DFT results

formula & space group & system & functional & remark & result \\
\hline
Ti2VSi2 & P4/mbm & - & optB86b-vdW & - & density of states within about 0.2 eV of the Fermi level 0.556 states/eV per atom \\
Na3ErV2O8 & P21/c & - & DFT-r2SCAN & has imaginary modes; without LO-TO splitting & highest zone-center phonon frequency 959 cm⁻¹ \\
titanium tin oxide TiSn$_{3}$O$_{8}$ & Immm & Ti$_\text{i}$ defect & r2SCAN with HSE06 band edges & further charges may be stable & zero phonon line (hole capture at charge +3) 2.31 eV; relaxation energy (hole capture at charge +3) 1.16 eV; mean phonon energy (hole capture at charge +3) 72 meV; lower bound on the Huang Rhys factor (hole capture at charge +3) 16.1; emission peak if radiative (hole capture at charge +3) 1.16 eV \\
Ni-Sn compound Ni$_{3}$Sn & Pmmn & (1 2 1)-oriented surface, spin-paired calculation & DFT-r2SCAN & - & surface energy 1.8 J/m² \\